| Crystal | Space group | Functional | Isochoric heat capacity (50 K) [J/(mol K)] | Isochoric heat capacity (100 K) [J/(mol K)] | Isochoric heat capacity (200 K) [J/(mol K)] | Isochoric heat capacity (298 K) [J/(mol K)] | Isochoric heat capacity (600 K) [J/(mol K)] | Isochoric heat capacity (1000 K) [J/(mol K)] | measured |
|---|---|---|---|---|---|---|---|---|---|
| α-wolfram (W) | - | r2SCAN | 5.8 | 16.0 | 22.2 | 23.6 | 24.6 | 24.8 | heat capacity = 24.6 J/(mol K) (at STP) |
| NiPt3 | P4/mmm | r2SCAN | 36.4 | 71.2 | 90.8 | 95.6 | 98.8 | 99.2 | - |
| monoclinic BaSrMgSi$_{2}$O$_{7}$ | P2$_{1}$ | r2SCAN | 40 | 95 | 168 | 211 | 268 | 287 | - |
| monoclinic LaCuS$_{2}$ | P2$_{1}$/c | r2SCAN | 30.4 | 62.0 | 86.8 | 93.2 | 98.0 | 99.2 | - |
| Ca2BiTaO6 | Cmc21 | r2SCAN | 45 | 100 | 168 | 200 | 234 | 243 | - |
| trigonal Ba$_{2}$HOBr | P3m1 | r2SCAN+rVV10 | 45.0 | 72.5 | 92.5 | 102.5 | 116.5 | 121.5 | - |
| orthorhombic CaAl$_{2}$SiN$_{4}$ | Pmn2$_{1}$ | r2SCAN | 6.4 | 31.2 | 86.4 | 125.6 | 174.4 | 189.6 | - |
| tetragonal ZrIn$_{2}$ | I4$_{1}$/amd | r2SCAN | 30.6 | 57.0 | 69.6 | 72.3 | 74.1 | 74.7 | - |
| hexagonal barium dibromide (BaBr2) | - | r2SCAN+rVV10 | 45.3 | 64.8 | 72.0 | 73.5 | 74.4 | 74.7 | BaBr2 (Pnma): heat capacity = 74 J/(mol K) (298 K) |
| rhombohedral NaSr$_{3}$PdO$_{6}$ | R$\bar{3}$c | r2SCAN | 38 | 108 | 194 | 230 | 262 | 270 | - |
| orthorhombic BaCu$_{2}$Te$_{2}$ | Pnma | r2SCAN+rVV10 | 65.5 | 102.5 | 118.5 | 122.0 | 124.0 | 124.5 | - |
| tetragonal FeRuO$_{4}$ | I4$_{1}$md | r2SCAN+U | 10.2 | 38.4 | 85.8 | 111.6 | 138.0 | 145.2 | - |